Computed values

Q: What does r²SCAN give for BeZnSi2P4 [Ama2]?
A: The unit cell volume (32 atoms) is 571.5 Å³.

Q: What does HSE06 give for Sr12Al14O33 [I-4]?
A: The cell volume V is 1869 Å³, the number of formula units Z is 2 and the volume per atom is 15.84 Å³.

Q: What does r²SCAN give for monoclinic Cd2Li2Rb2Se3S [C2]?
A: The unit cell volume (20 atoms) is 529.6 Å³.

Task: estimate the PBEsol result for rhombohedral ZnHgS2 [R3m].
Answer: unit cell volume (hexagonal axes) 266.5 Å³, number of formula units Z 3 and volume per atom 22.21 Å³

Task: estimate the r2SCAN+rVV10 result for monoclinic rubidium hexaiodostannate (Rb2SnI6) [P2_1/c].
Answer: volume of the conventional unit cell (18 atoms) 752.8 Å³

Task: estimate the PBEsol result for hexagonal Zr2TaC3 [P-6m2].
Answer: volume of the conventional unit cell (Z = 2) 170.7 Å³

Task: estimate the r²SCAN result for tetragonal ScCuGeS4 [I-4].
Answer: unit cell volume 317.3 Å³ and number of atoms in the cell 14

Task: estimate the rev-vdW-DF2 result for Mo4SSeTe6 [Pm].
Answer: volume of the conventional unit cell 284.0 Å³ and number of atoms in the cell 12